DFT results

r2SCAN gives tetragonal LaCoGe3 (No. 107) a unit-cell volume (Z = 2) of 185.7 Å³.